Simulation summary

Task: estimate the r2SCAN+rVV10 result for GaS2 (space group P-1) (at 600 K).
Answer: a-axis phonon thermal conductivity κ<sub>ph</sub> 4.8 W/(m K), κ<sub>lat</sub> (b axis) 0.75 W/(m K) and LTC along the c-axis 3.4 W/(m K)